Calculated properties

Formula, Space group, System, Functional, Theoretical band gap [eV], measured
ordered K0.75Na0.25Cl2F, I4/mmm, -, CAM-B3LYP, 7.12, -
barium rhodium ruthenium oxide Ba20RhRu11O48, Pm, -, HSE, 0.55, -
BN, Fmm2, +1.5% shear strain between [100] and [010], HSE, 4.62, "unstrained BN (phase not stated): band gap 6.4 eV (300 K, indirect)"
Au5BiO5, C2/m, -, LDA, 0.00, -